[r2SCAN] niobium nitride (#109): max. polar LO freq. = 564 cm⁻¹
[v2-sregTM] La2Nb2O5S2 (#139), N at the O position (N_O) (4-fold site), N doping level: 20%: DOS within ~0.4 eV of E_F = 0.256 states/eV per atom
[r2SCAN+rVV10] MnV2Te6 (#12): Mn-3d N(E_F) per eV per Mn atom = 0.10, V-3d N(E_F) per eV per V atom = 1.13, Te-5s N(E_F) per eV per Te atom = 0.005, Te-5p N(E_F) per eV per Te atom = 0.28
[r2SCAN] Hf3MnRu2 (#123): formation energy = -0.57 eV per atom
[r2SCAN+U+rVV10] Mn3Sb2O4Br4 (#64): zz component of the Sb electric-field-gradient tensor in its principal axis system = -40.8 ×10²¹ V/m², electric field gradient asymmetry η at the antimony nucleus = 0.58, Sb quadrupolar coupling magnitude = 536 MHz, highest-frequency Sb NQR line = 152 MHz
[PBEsol] Sc6Sn2SiTe3 (#12), pressure: 0.5 GPa: lowest optical-branch frequency at the BZ center (negative for an imaginary mode) = 65.13 cm⁻¹
[r2SCAN] Rh3H8 (#221): interband ε_2 at 3 eV = 5.3, interband ε_2 at 5 eV = 6.2
[r2SCAN+U] Bi12NiO20 (#5): μ_0M = 0.088 T
[r2SCAN] Li2Ga3SbO8 (R-3m): average volume of lithium atoms by Bader partitioning = 3.2 Å3, average volume of gallium atoms by Bader partitioning = 7.1 Å3, average volume of antimony atoms by Bader partitioning = 8.9 Å3, average volume of oxygen atoms by Bader partitioning = 13.9 Å3
[r2SCAN] Mg3Pd4Pt3P2 (Cmmm): mean Bader charge on magnesium atoms = 1.60 e, mean Bader charge on palladium atoms = -0.62 e, mean Bader charge on platinum atoms = -0.89 e, mean Bader charge on phosphorus atoms = 0.16 e
[r2SCAN] Sc2PtCu2 (#71): zz component of the Sc electric-field-gradient tensor in its principal axis system = 1.83 ×10²¹ V/m², electric field gradient asymmetry η at the scandium nucleus = 0.03, Sc quadrupolar coupling magnitude = 9.72 MHz, highest-frequency Sc NQR line = 2.08 MHz, zz component of the Cu electric-field-gradient tensor in its principal axis system = 9.03 ×10²¹ V/m², electric field gradient asymmetry η at the copper nucleus = 0.32
[r2SCAN] WC-type chromium monocarbide: hyperbolic bandwidth = 0.00 eV, mean imaginary dielectric constant ε₂ due to interband transitions at wavelengths of 800 to 2500 nm = 22
[HSE06] TaRhSi (#62): theoretical energy band gap = 0.00 eV
[r2SCAN+rVV10] NdSBr (#14), at a temperature of 300 K: phonon thermal conductivity along the a axis = 1.5 W m-1 K-1, κ_L along b = 2.4 W m-1 K-1, lattice thermal conductivity along the c axis = 2.1 W m-1 K-1
[r2SCAN+U+rVV10 shifted to the HSE06 gap] RbMoBr6 (#15): principal refractive index at 589 nm (axis close to the bc-plane normal) = 1.34, refractive index along the b axis at 589 nm = 1.83, n(589 nm) at 3° from c = 2.12
[r2SCAN+rVV10] MoPNSe3 (#12): theoretical energy band gap = 0.73 eV
[r2SCAN] BaZn2Ga (R-3m): reflectance dip wavelength = 460 nm, R at the reflectance dip = 46 %
[HSE06] antiferrodistortive strontium titanate, Mg–Sc complex (Mg_Ti–Sc_Ti) (remark: sensitive to the host's soft mode; the perfect host can distort, which the reference lacks; Mg_Ti–Sc_Ti(-1) has rearranged away from the named sites; the host may rearrange around Mg_Ti–Sc_Ti(-1)): (-1/-3) thermodynamic transition level above the valence band edge = 0.78 eV
[PBEsol] CdNi2AuN (#123): lowest optical-branch frequency at the BZ center (negative for an imaginary mode) = 18.88 cm⁻¹
[r2SCAN+SOC] Al4SbAs3 (#215), hole transport (remark: The undoped crystal's own electrons and holes change the coefficient by 10 μV/K or more up to 10¹⁸ per cm³ at 900 K, and the second set's often at heavier doping and lower temperature too. Those values hang on the gap, and on giving electrons and holes the same relaxation time. r2SCAN usually makes a gap too narrow. HSE06 gives these bands a gap of 1.21 eV): thermopower at 900 K for a doping level of 1e+18 cm⁻³ = 628 μV K⁻¹, thermopower at 900 K for a doping level of 1e+19 cm⁻³ = 458 μV K⁻¹, thermopower at 900 K for a doping level of 1e+20 cm⁻³ = 269 μV K⁻¹, thermopower at 900 K for a doping level of 1e+21 cm⁻³ = 124 μV K⁻¹
[HSE06] CrHf3Se8 (R-3m): theoretical energy band gap = 0.00 eV
[r2SCAN] Lu6IrO12 (#148) (remark: without LO-TO splitting): highest Γ-point phonon frequency = 714 cm⁻¹
[r2SCAN] MgRh2Sn (#123): d_NN(Mg–Rh) = 2.73 angstrom, d_NN(Rh–Sn) = 2.73 angstrom
[r2SCAN] Zr3Te (I-4), (110) surface, ending in Zr over Zr and Zr: outward relaxation of surface Zr atoms relative to the slab center = -0.35 angstrom